DFT results

NaLi₂CuS₂ (Ibam)
functional: hybrid DFT (HSE06)
computed minimum direct energy gap: 3.53 eV
computed band gap in the presence of spin-orbit coupling: 3.46 eV

IrRhCoAl₃ (P4mm)
functional: optPBE-vdW
electronic density of states near the Fermi level (within about 0.4 eV): 0.315 states/eV per atom
spin polarisation near the Fermi level: 10.33 %
highest spin moment of any atom: 0.353 Bohr magnetons